DFT results

Formula	Symmetry	Functional	Result
orthorhombic AlRuCe	Pnma	DFT-r2SCAN	Al 3p electron count per atom (filled states) 1.8; normalized first moment of the occupied Al 3p projected density of states about E_F -2.66 eV
cubic AgNi4Zr	F-43m	DFT-r2SCAN	Zr 4d electron count per atom (filled states) 3.2; normalized first moment of the occupied Zr 4d projected density of states about E_F -2.70 eV; Ni 3d electron count per atom (filled states) 8.9; normalized first moment of the occupied Ni 3d projected density of states about E_F -1.90 eV; Ag 4d electron count per atom (filled states) 9.7; normalized first moment of the occupied Ag 4d projected density of states about E_F -5.25 eV
monoclinic C6H4N2Se	P2_1/c	r2SCAN+rVV10	Se 4p electron count per atom (filled states) 3.7; occupied Se 4p band center relative to the valence band maximum -2.79 eV
monoclinic CuVO7Se2	P2_1/c	r2SCAN+rVV10	Cu 3d electron count per atom (filled states) 9.2; occupied Cu 3d band center relative to the valence band maximum -2.74 eV; V 3d electron count per atom (filled states) 3.0; occupied V 3d band center relative to the valence band maximum -3.50 eV; Se 4p electron count per atom (filled states) 2.0; occupied Se 4p band center relative to the valence band maximum -6.49 eV
triclinic CuCdCl4·4H2O	P-1	r2SCAN+U+rVV10	H 1s electron count per atom (filled states) 0.4; occupied H 1s band center relative to the valence band maximum -7.18 eV; Cl 3p electron count per atom (filled states) 5.6; occupied Cl 3p band center relative to the valence band maximum -1.44 eV
tetragonal Ga2Cu2PdIrTi2	P-4m2	DFT-r2SCAN	Ti 3d electron count per atom (filled states) 2.9; normalized first moment of the occupied Ti 3d projected density of states about E_F -2.29 eV; Ir 5d electron count per atom (filled states) 8.0; normalized first moment of the occupied Ir 5d projected density of states about E_F -3.35 eV; Pd 4d electron count per atom (filled states) 9.2; normalized first moment of the occupied Pd 4d projected density of states about E_F -4.01 eV
monoclinic FeVGe	C2/m	DFT-r2SCAN	V 3d electron count per atom (filled states) 4.0; normalized first moment of the occupied V 3d projected density of states about E_F -2.08 eV; Fe 3d electron count per atom (filled states) 6.8; normalized first moment of the occupied Fe 3d projected density of states about E_F -2.78 eV; Ge 4s electron count per atom (filled states) 1.4; normalized first moment of the occupied Ge 4s projected density of states about E_F -10.03 eV
monoclinic NpPd2Cs2Te4	C2/m	r2SCAN+rVV10	Cs 5p electron count per atom (filled states) 6.0; normalized first moment of the occupied Cs 5p projected density of states about E_F -9.14 eV; Pd 4d electron count per atom (filled states) 9.3; normalized first moment of the occupied Pd 4d projected density of states about E_F -2.65 eV; Np 6d electron count per atom (filled states) 2.4; Np 5f electron count per atom (filled states) 4.1
orthorhombic Al2Au3Ba	Cmcm	DFT-r2SCAN	Ba 5p electron count per atom (filled states) 6.0; normalized first moment of the occupied Ba 5p projected density of states about E_F -13.97 eV; Au 5d electron count per atom (filled states) 9.7; normalized first moment of the occupied Au 5d projected density of states about E_F -5.11 eV; Al 3p electron count per atom (filled states) 2.6; normalized first moment of the occupied Al 3p projected density of states about E_F -3.62 eV
monoclinic ZnAgPd3	C2/m	DFT-r2SCAN	Pd 4d electron count per atom (filled states) 9.5; normalized first moment of the occupied Pd 4d projected density of states about E_F -2.42 eV; Ag 4d electron count per atom (filled states) 9.8; normalized first moment of the occupied Ag 4d projected density of states about E_F -4.35 eV; Zn 3d electron count per atom (filled states) 10; normalized first moment of the occupied Zn 3d projected density of states about E_F -7.07 eV
InCrS2	Cm	DFT-r2SCAN	In 5s electron count per atom (filled states) 1.6; occupied In 5s band center relative to the valence band maximum -3.38 eV; In 5p electron count per atom (filled states) 1.2; Cr 3d electron count per atom (filled states) 4.7; occupied Cr 3d band center relative to the valence band maximum -2.14 eV; S 3p electron count per atom (filled states) 4.7
tetragonal Al3Ga4AgSr2	P-4m2	DFT-r2SCAN	Ag 4d electron count per atom (filled states) 9.7; normalized first moment of the occupied Ag 4d projected density of states about E_F -5.13 eV; Ga 4s electron count per atom (filled states) 1.2; normalized first moment of the occupied Ga 4s projected density of states about E_F -6.49 eV; Ga 4p electron count per atom (filled states) 2.5; normalized first moment of the occupied Ga 4p projected density of states about E_F -2.75 eV
tetragonal Th2PbN2	I4/mmm	DFT-r2SCAN	Th 5f electron count per atom (filled states) 0.6; normalized first moment of the occupied Th 5f projected density of states about E_F -2.16 eV; N 2p electron count per atom (filled states) 3.7; normalized first moment of the occupied N 2p projected density of states about E_F -2.88 eV
orthorhombic RuScP	Pnma	DFT-r2SCAN	Sc 3d electron count per atom (filled states) 1.9; normalized first moment of the occupied Sc 3d projected density of states about E_F -2.34 eV; Ru 4d electron count per atom (filled states) 7.5; normalized first moment of the occupied Ru 4d projected density of states about E_F -2.70 eV; P 3p electron count per atom (filled states) 3.6; normalized first moment of the occupied P 3p projected density of states about E_F -4.69 eV
triclinic V4O5F7	P1	r2SCAN+U	V 3d electron count per atom (filled states) 2.8; occupied V 3d band center relative to the valence band maximum -3.71 eV; O 2p electron count per atom (filled states) 4.6; occupied O 2p band center relative to the valence band maximum -3.46 eV; F 2p electron count per atom (filled states) 5.6; occupied F 2p band center relative to the valence band maximum -4.42 eV
tetragonal Pd9CrSb2	P4/mmm	DFT-r2SCAN	Sb 5p electron count per atom (filled states) 3.0; normalized first moment of the occupied Sb 5p projected density of states about E_F -4.92 eV